Compound	Symmetry	Theory	Result
Ni4FePt3	I4/mmm	EAM (force field)	conventional cell volume (16 atoms) 191.7 Å³
MnCoGa	I4mm	r2SCAN meta-GGA	cell volume V (6 atoms) 76.86 Å³
Ru	P63/mmc	GGA-PBEsol	cell volume (4 atoms) 53.45 Å³; volume per atom 13.36 Å³
Ga2SSeTe	Cm	SevenNet-0+D3(BJ) (machine-learned potential)	cell volume V (10 atoms) 247.9 Å³
Li6MoN4	P42/nmc	r2SCAN+rVV10	cell volume V 213.0 Å³; number of formula units Z 2
Bi4In2Se9	P-3c1	HSE06+D3	cell volume V 837.6 Å³; number of atoms in the cell 30
Na	Im-3m	rVV10	unit-cell volume (2 atoms) 70.55 Å³
AuCu2Sn	Amm2	HSE06 hybrid DFT	cell volume V (16 atoms) 258.9 Å³